According to DFT-r2SCAN, VFe4Pt [F-43m] has a ħω_p of 3.57 eV, a √⟨v_F²⟩ of 3.29 ×10⁵ m/s, a ρλ of 14.5 ×10⁻¹⁶ Ω m² and a spin polarisation of the current of 26 %.

According to DFT-r2SCAN, V6W5Al [Cmmm] has a ħω_p of 3.78 eV, a √⟨v_F²⟩ of 2.86 ×10⁵ m/s, a ρλ of 11.1 ×10⁻¹⁶ Ω m², an ω_p,min of 3.11 eV, a largest principal plasma frequency of 4.29 eV and a ρ × λ (best axis) of 9.38 ×10⁻¹⁶ Ω m².

According to DFT-r2SCAN, titanium aluminum carbide 312 MAX phase has a ħω_p of 3.27 eV, a √⟨v_F²⟩ of 4.21 ×10⁵ m/s, a ρλ of 20.3 ×10⁻¹⁶ Ω m², an ω_p,min of 1.67 eV, a largest principal plasma frequency of 3.83 eV and a ρ × λ (best axis) of 15.1 ×10⁻¹⁶ Ω m².

At the DFT-r2SCAN level, Sr3Au8In3 [#12] shows a ħω_p of 3.98 eV, a √⟨v_F²⟩ of 5.87 ×10⁵ m/s, a ρλ of 20.0 ×10⁻¹⁶ Ω m², an ω_p,min of 3.27 eV, a largest principal plasma frequency of 4.95 eV and a ρ × λ (best axis) of 12.8 ×10⁻¹⁶ Ω m².

According to DFT-r2SCAN, Mn2NiPt9 [#123] has a ħω_p of 5.21 eV, a √⟨v_F²⟩ of 4.11 ×10⁵ m/s, a ρλ of 8.90 ×10⁻¹⁶ Ω m², an ω_p,min of 4.70 eV, a largest principal plasma frequency of 5.45 eV and a ρ × λ (best axis) of 7.97 ×10⁻¹⁶ Ω m².

At the DFT-r2SCAN level, Y3AuGa12 [#123] shows a ħω_p of 4.84 eV, a √⟨v_F²⟩ of 7.26 ×10⁵ m/s, a ρλ of 16.3 ×10⁻¹⁶ Ω m², an ω_p,min of 3.42 eV, a largest principal plasma frequency of 5.41 eV and a ρ × λ (best axis) of 13.5 ×10⁻¹⁶ Ω m².

At the DFT-r2SCAN level, YNiRh2B [#123] shows a ħω_p of 1.97 eV, a √⟨v_F²⟩ of 6.28 ×10⁵ m/s, a ρλ of 83.0 ×10⁻¹⁶ Ω m², an ω_p,min of 1.49 eV, a largest principal plasma frequency of 2.18 eV and a ρ × λ (best axis) of 69.6 ×10⁻¹⁶ Ω m².

According to DFT-r2SCAN, ScRuSi [Pnma] has a ħω_p of 3.27 eV, a √⟨v_F²⟩ of 2.79 ×10⁵ m/s, a ρλ of 13.7 ×10⁻¹⁶ Ω m², an ω_p,min of 2.35 eV, a largest principal plasma frequency of 4.04 eV and a ρ × λ (best axis) of 9.70 ×10⁻¹⁶ Ω m².

According to DFT-r2SCAN, lanthanum dialuminide (LaAl2) [#191] has a ħω_p of 3.76 eV, a √⟨v_F²⟩ of 5.15 ×10⁵ m/s, a ρλ of 18.6 ×10⁻¹⁶ Ω m², an ω_p,min of 2.98 eV, a largest principal plasma frequency of 4.10 eV and a ρ × λ (best axis) of 16.2 ×10⁻¹⁶ Ω m².

At the DFT-r2SCAN level, Sc2InS4 [#227] shows a ħω_p of 2.46 eV, a √⟨v_F²⟩ of 3.43 ×10⁵ m/s and a ρλ of 29.7 ×10⁻¹⁶ Ω m².

At the DFT-r2SCAN level, V5Mn [#74] shows a ħω_p of 4.53 eV, a √⟨v_F²⟩ of 3.11 ×10⁵ m/s, a ρλ of 8.11 ×10⁻¹⁶ Ω m², an ω_p,min of 2.28 eV, a largest principal plasma frequency of 5.95 eV and a ρ × λ (best axis) of 4.60 ×10⁻¹⁶ Ω m².

According to DFT-r2SCAN, Ba2PdNbO6 [#225] has a ħω_p of 2.67 eV, a √⟨v_F²⟩ of 5.48 ×10⁵ m/s and a ρλ of 38.1 ×10⁻¹⁶ Ω m².

According to DFT-r2SCAN, CaPt4Ge2 [#136] has a ħω_p of 3.83 eV, a √⟨v_F²⟩ of 4.77 ×10⁵ m/s, a ρλ of 17.5 ×10⁻¹⁶ Ω m², an ω_p,min of 2.98 eV, a largest principal plasma frequency of 5.13 eV and a ρ × λ (best axis) of 10.8 ×10⁻¹⁶ Ω m².

At the DFT-r2SCAN level, ordered SrMg0.5Zn3.5 [#115] shows a ħω_p of 5.68 eV, a √⟨v_F²⟩ of 7.15 ×10⁵ m/s, a ρλ of 11.4 ×10⁻¹⁶ Ω m², an ω_p,min of 4.83 eV, a largest principal plasma frequency of 6.06 eV and a ρ × λ (best axis) of 9.63 ×10⁻¹⁶ Ω m².

According to DFT-r2SCAN, AgGa7Al3 [#156] has a ħω_p of 5.93 eV, a √⟨v_F²⟩ of 8.87 ×10⁵ m/s, a ρλ of 13.6 ×10⁻¹⁶ Ω m², an ω_p,min of 5.14 eV, a largest principal plasma frequency of 6.29 eV and a ρ × λ (best axis) of 12.0 ×10⁻¹⁶ Ω m².

According to DFT-r2SCAN, Mn2Pt3Ga [#12] has a ħω_p of 4.73 eV, a √⟨v_F²⟩ of 7.19 ×10⁵ m/s, a ρλ of 16.7 ×10⁻¹⁶ Ω m², an ω_p,min of 3.49 eV, a largest principal plasma frequency of 6.42 eV and a ρ × λ (best axis) of 9.33 ×10⁻¹⁶ Ω m².

According to DFT-r2SCAN, Ni3Rh3Ga [#148] has a ħω_p of 3.13 eV, a √⟨v_F²⟩ of 2.22 ×10⁵ m/s, a ρλ of 14.1 ×10⁻¹⁶ Ω m², an ω_p,min of 2.63 eV, a largest principal plasma frequency of 3.36 eV and a ρ × λ (best axis) of 13.2 ×10⁻¹⁶ Ω m².

At the r2SCAN+rVV10 level, YIn2SnSe4 [#10] shows a ħω_p of 2.50 eV, a √⟨v_F²⟩ of 4.59 ×10⁵ m/s, a ρλ of 39.7 ×10⁻¹⁶ Ω m², an ω_p,min of 1.35 eV, a largest principal plasma frequency of 3.01 eV and a ρ × λ (best axis) of 28.8 ×10⁻¹⁶ Ω m².

At the DFT-r2SCAN level, TiRhGa [#189] shows a ħω_p of 1.68 eV, a √⟨v_F²⟩ of 2.41 ×10⁵ m/s, a ρλ of 48.5 ×10⁻¹⁶ Ω m², an ω_p,min of 1.65 eV, a largest principal plasma frequency of 1.73 eV and a ρ × λ (best axis) of 46.4 ×10⁻¹⁶ Ω m².

According to r2SCAN+rVV10, 1T-chromium diselenide has a ħω_p of 3.96 eV, a √⟨v_F²⟩ of 4.97 ×10⁵ m/s, a ρλ of 16.2 ×10⁻¹⁶ Ω m², an ω_p,min of 3.24 eV, a largest principal plasma frequency of 4.28 eV and a ρ × λ (best axis) of 13.8 ×10⁻¹⁶ Ω m².

According to DFT-r2SCAN, Hf3SnCN [#164] has a ħω_p of 3.61 eV, a √⟨v_F²⟩ of 6.31 ×10⁵ m/s, a ρλ of 25.1 ×10⁻¹⁶ Ω m², an ω_p,min of 2.10 eV, a largest principal plasma frequency of 4.16 eV and a ρ × λ (best axis) of 19.1 ×10⁻¹⁶ Ω m².

According to DFT-r2SCAN, Ta5W3 [#123] has a ħω_p of 6.87 eV, a √⟨v_F²⟩ of 6.05 ×10⁵ m/s, a ρλ of 6.72 ×10⁻¹⁶ Ω m², an ω_p,min of 5.50 eV, a largest principal plasma frequency of 7.46 eV and a ρ × λ (best axis) of 5.55 ×10⁻¹⁶ Ω m².

According to DFT-r2SCAN, LaNiCuGaSn [#129] has a ħω_p of 3.81 eV, a √⟨v_F²⟩ of 4.71 ×10⁵ m/s, a ρλ of 16.8 ×10⁻¹⁶ Ω m², an ω_p,min of 2.74 eV, a largest principal plasma frequency of 4.25 eV and a ρ × λ (best axis) of 13.4 ×10⁻¹⁶ Ω m².

At the DFT-r2SCAN level, Sr4Pt2Ag [#166] shows a ħω_p of 3.02 eV, a √⟨v_F²⟩ of 4.05 ×10⁵ m/s, a ρλ of 23.8 ×10⁻¹⁶ Ω m², an ω_p,min of 3.01 eV, a largest principal plasma frequency of 3.03 eV and a ρ × λ (best axis) of 22.8 ×10⁻¹⁶ Ω m².

According to DFT-r2SCAN, LaSc2Ni9 [P63/mmc] has a ħω_p of 2.60 eV, a √⟨v_F²⟩ of 1.99 ×10⁵ m/s, a ρλ of 16.2 ×10⁻¹⁶ Ω m², an ω_p,min of 2.58 eV, a largest principal plasma frequency of 2.64 eV and a ρ × λ (best axis) of 15.9 ×10⁻¹⁶ Ω m².

At the DFT-r2SCAN level, Au4BiSb [#38] shows a ħω_p of 5.11 eV, a √⟨v_F²⟩ of 7.95 ×10⁵ m/s, a ρλ of 16.1 ×10⁻¹⁶ Ω m², an ω_p,min of 4.57 eV, a largest principal plasma frequency of 5.48 eV and a ρ × λ (best axis) of 14.6 ×10⁻¹⁶ Ω m².

According to DFT-r2SCAN, MgPt3B [#166] has a ħω_p of 4.37 eV, a √⟨v_F²⟩ of 7.55 ×10⁵ m/s, a ρλ of 20.3 ×10⁻¹⁶ Ω m², an ω_p,min of 3.44 eV, a largest principal plasma frequency of 5.79 eV and a ρ × λ (best axis) of 12.3 ×10⁻¹⁶ Ω m².

According to DFT-r2SCAN, Ba8In2Si [C2/m] has a ħω_p of 1.10 eV, a √⟨v_F²⟩ of 2.52 ×10⁵ m/s, a ρλ of 111 ×10⁻¹⁶ Ω m², an ω_p,min of 0.99 eV, a largest principal plasma frequency of 1.27 eV and a ρ × λ (best axis) of 91.3 ×10⁻¹⁶ Ω m².

According to DFT-r2SCAN, NbV5Sn2 [#115] has a ħω_p of 1.40 eV, a √⟨v_F²⟩ of 1.24 ×10⁵ m/s, an ω_p,min of 1.32 eV and a largest principal plasma frequency of 1.54 eV.

At the DFT-r2SCAN level, Ca3Ga4Al4 [#71] shows a ħω_p of 3.19 eV, a √⟨v_F²⟩ of 5.60 ×10⁵ m/s, a ρλ of 29.9 ×10⁻¹⁶ Ω m², an ω_p,min of 2.35 eV, a largest principal plasma frequency of 4.27 eV and a ρ × λ (best axis) of 19.0 ×10⁻¹⁶ Ω m².

According to DFT-r2SCAN, MgZrAu [#189] has a ħω_p of 3.03 eV, a √⟨v_F²⟩ of 2.79 ×10⁵ m/s, a ρλ of 18.0 ×10⁻¹⁶ Ω m², an ω_p,min of 2.06 eV, a largest principal plasma frequency of 4.37 eV and a ρ × λ (best axis) of 10.3 ×10⁻¹⁶ Ω m².

According to DFT-r2SCAN, Ag3GeS4 [#121] has a ħω_p of 2.18 eV, a √⟨v_F²⟩ of 1.99 ×10⁵ m/s, a ρλ of 22.3 ×10⁻¹⁶ Ω m², an ω_p,min of 2.05 eV, a largest principal plasma frequency of 2.25 eV and a ρ × λ (best axis) of 19.7 ×10⁻¹⁶ Ω m².